Simulation summary

According to r2SCAN+rVV10, K8BaSe6 [I-42m, No. 121] has a PDOS(EF) of barium 5d orbitals per eV per atom of Ba of 0.099 and a PDOS(EF) of selenium 4p orbitals per eV per atom of Se of 0.57.